| crystal | space group | theory | remark | magnetic moment per formula unit [μB] |
|---|---|---|---|---|
| NbCu5Sm2Ba4O14 | #127 | r2SCAN | 4f moments left out | 0.00 |
| UCo3B2 | P6/mmm | r2SCAN | - | 1.63 |
| LuS2 | #12 | r2SCAN | - | 0.00 |
| Mg4ReN5 | I4 | r2SCAN | - | 0.00 |